Formula  Space group  Functional  Remark  Result
LiSn3  I4/mmm  r2SCAN+rVV10  -  volume of the conventional unit cell (Z = 2) 193.8 Å³
NiCuAl4  P3m1, #156  EAM (force field)  doubtful: it relaxed to a cell whose proportions differ from the given one's by over 8%  volume of the conventional unit cell (Z = 1) 90.20 Å³